Computed values

According to r2SCAN+U, bismuth iron oxide (Bi12FeO20) (space group No. 23) has a cell volume (Z = 2) of 1062 Å³.

According to MACE-MPA-0 (machine-learned potential), rubidium sodium zinc telluride (RbNaZnTe2) (space group No. 15) has a cell volume of 724.2 Å³, a number of atoms in the cell of 20 and a volume per atom of 36.21 Å³.

At the DFT-PBEsol level, intermetallic Sc4InAl (space group No. 187) shows a cell volume (6 atoms) of 129.0 Å³ and a volume per atom of 21.51 Å³.

At the DFT (r2SCAN) level, Zn3Ga (space group I4/mmm) shows a cell volume (Z = 2) of 120.6 Å³ and a volume per atom of 15.07 Å³.

According to r2SCANh, In3AlSb2As2 (space group No. 25) has a cell volume (8 atoms) of 239.4 Å³.

According to DFT (r2SCAN), MoIn15Al16Sb32 (space group P-42m) has a cell volume of 2051 Å³ and a number of formula units Z of 1.

According to rev-vdW-DF2, 2H-WS2 (space group P63/mmc) has a cell volume (Z = 2) of 107.9 Å³ and a volume per atom of 17.98 Å³.

According to DFT (r2SCAN), Sm9Fe8Ge12O48 (space group C2) has a cell volume of 1927 Å³, a number of formula units Z of 2 and a volume per atom of 12.51 Å³.